Q: What does PBE give for BaVS3 (barium vanadium sulfide) (Cmmm)?
A: The volume of the unit cell (20 atoms) is 433.6 Å³.